1. barium lanthanum oxide (Ba3La4O9) [R32, #155]: GGA-PBEsol lowest ω_opt(Γ) (< 0 if imaginary) -33.03 cm^-1, one-third of the trace of the high-frequency dielectric tensor 4.350, n∞ (orientational average) 2.086, optical anisotropy Δn (ne − no) -0.015
2. TiIr2Al intermetallic [Fm-3m, #225]: PET-OMat-S (machine-learned potential) lowest ω_opt(Γ) (< 0 if imaginary) 98.90 cm^-1
3. cesium tin hydride (CsSnH) [Ama2, #40], shear strain of +0.75% between the [010] and [100] directions: PET-MAD-S 1.6 (machine-learned potential) lowest ω_opt(Γ) (< 0 if imaginary) 32.79 cm^-1
4. Tl2HgSiSe4 [I-42m]: r²SCAN lowest ω_opt(Γ) (< 0 if imaginary) 20.80 cm^-1